Computed values

Crystal  Theory  Remark  Result
cubic ZnTe(110) on cubic RaF₂(110)  r2SCAN+rVV10 with HSE06 band edges  -  valence band step from RaF₂ to ZnTe 4.28 eV; conduction band step from RaF₂ to ZnTe -1.49 eV
hexagonal InN(11-20) on tetragonal InGaP₂(100) [zincblende (110)]  r2SCAN+rVV10 with HSE06 band edges  -  valence band step from InGaP₂ to InN -0.54 eV; conduction band step from InGaP₂ to InN -1.64 eV
tetragonal ZnGeP₂(100) on cubic BaSe(100)  r2SCAN+rVV10 with HSE06 band edges  -  valence band step from BaSe to ZnGeP₂ 1.10 eV; conduction band step from BaSe to ZnGeP₂ 0.301 eV
R-3m GaGeTe(0001) on R-3m KYS2(0001)  r2SCAN+rVV10 with HSE06 band edges  -  valence band step from KYS₂ to GaGeTe -0.36 eV; conduction band step from KYS₂ to GaGeTe -2.81 eV
tetragonal CuGaSe₂(110) on cubic CuBr(110)  HSE06 hybrid DFT  this method missed its lab check  valence band step from CuBr to CuGaSe₂ 0.15 eV; conduction band step from CuBr to CuGaSe₂ -0.66 eV
R-3m Bi2Te2S(0001) on Pnma GeS(001), fit 2  r2SCAN+rVV10 with HSE06 band edges  -  valence band step from GeS to Bi₂Te₂S -0.289 eV; conduction band step from GeS to Bi₂Te₂S -1.74 eV
cubic Bi₄Ge₃O₁₂(100) on tetragonal Cu₂WS₄(001)  r2SCAN+rVV10 with HSE06 band edges  -  valence band step from Cu₂WS₄ to Bi₄Ge₃O₁₂ -1.71 eV
Pnnm PtO2(100) on F-43m ZnSe(110)  r2SCAN+rVV10 with HSE06 band edges  -  valence band step from ZnSe to PtO₂ -0.47 eV; conduction band step from ZnSe to PtO₂ -0.70 eV
rhombohedral CaSnO₃(0001) on hexagonal MoS₂(0001)  r2SCAN+rVV10 with HSE06 band edges  -  valence band step from MoS₂ to CaSnO₃ -0.34 eV; conduction band step from MoS₂ to CaSnO₃ 3.01 eV
rhombohedral Ga₂O₃(01-12) on hexagonal ZnO(10-10)  r2SCAN+rVV10 with HSE06 band edges  -  valence band step from ZnO to Ga₂O₃ -1.13 eV; conduction band step from ZnO to Ga₂O₃ 0.979 eV
F-43m BeTe(110) on I-42d CdSnP2(110), fit 4  r2SCAN+rVV10 with dielectric-dependent hybrid r2SCAN band edges  this method missed its lab check  valence band step from CdSnP₂ to BeTe -0.24 eV; conduction band step from CdSnP₂ to BeTe 1.20 eV
TiO₂(112) [I4₁/amd] on cubic BaTe(100), lattice match 2  r2SCAN+rVV10 with HSE06 band edges  -  valence band step from BaTe to TiO₂ -3.33 eV; conduction band step from BaTe to TiO₂ -1.78 eV